DFT results

With r2SCAN, we obtain for Ta6AlSb (Pm-3) a nearest neighbours (Ta–Ta) of 2.59 Å, a nearest neighbours (Ta–Al) of 2.92 Å and a nearest neighbours (Ta–Sb) of 2.93 Å.
With r2SCAN+U+rVV10, we obtain for RbMnGeBr5 (#15) a volume of 34 Å³ per atom.
Calculations on In3SeS3 (I-43m) with r2SCAN yield a mean Bader charge (In) of 1.25 e, a mean Bader charge (Se) of -0.68 e and a mean Bader charge (S) of -1.03 e.
Calculations on n-type carriers in Ba2SrMoO6 (#12) with r2SCAN + SOC yield a Seebeck coefficient at 600 K (doping 1e+18 per cm³) of -679 μV/K, a Seebeck coefficient at 600 K (doping 1e+19 per cm³) of -481 μV/K, a Seebeck coefficient at 600 K (doping 1e+20 per cm³) of -289 μV/K and a Seebeck coefficient at 600 K (doping 1e+21 per cm³) of -120 μV/K.
With r2SCAN, we obtain for Nb6PtAg (#200) a states at the Fermi level per eV per atom of its element (Nb 4d) of 1.29, a states at the Fermi level per eV per atom of its element (Pt 5d) of 0.48 and a states at the Fermi level per eV per atom of its element (Ag 4d) of 0.18.
Calculations on CdGa4Sb4Te (#160) with r2SCAN yield a hole mass (harmonic mean over directions) of 0.057 m_e.
With HSE06 + SOC, we obtain for n-type carriers in BaAu2P4 (#70) a highest power factor over relaxation time (300 K) of 13 ×10¹⁰ W/(m K² s), a highest power factor over relaxation time (600 K) of 37 ×10¹⁰ W/(m K² s) and a highest power factor over relaxation time (900 K) of 57 ×10¹⁰ W/(m K² s).
Calculations on InAl2NP2 (#156) with HSE06 yield a density of states within about 0.4 eV of the Fermi level of 0.035 states/eV per atom.